DFT-r2SCAN run on Ag1 Bi2 Ir1 O8 (Cmmm) finished: asymmetry parameter of the electric field gradient at Ag = 0.99, electric field gradient Vzz at Bi = 18.5 ×10²¹ V/m², magnitude of CQ(Bi) = 188 MHz, highest Bi NQR frequency = 31.3 MHz
DFT-r2SCAN run on Sc2NS (P63/mmc) finished: asymmetry parameter of the electric field gradient at S = 0.00, magnitude of CQ(S) = 5.23 MHz, highest S NQR frequency = 2.62 MHz
DFT-r2SCAN run on FeCo4Ir (P4/mmm) finished: asymmetry parameter of the electric field gradient at Fe = 0.00
DFT-r2SCAN run on Mg3 Nb1 Pt4 (P4/mmm) finished: asymmetry parameter of the electric field gradient at Nb = 0.00
r2SCAN+rVV10 run on C14H24Cl12MnN8Nb6 (Fm-3m) finished: asymmetry parameter of the electric field gradient at H = 0.09, magnitude of CQ(H) = 0.189 MHz, highest H NQR frequency = 0.146 MHz, electric field gradient Vzz at Cl = -8.00 ×10²¹ V/m², asymmetry parameter of the electric field gradient at Cl = 0.49, magnitude of CQ(Cl) = 15.8 MHz